Calculated properties

trigonal Ta5Zn18 [P-3m1, #164]; r2SCAN; net moment: 0.00 μB/formula unit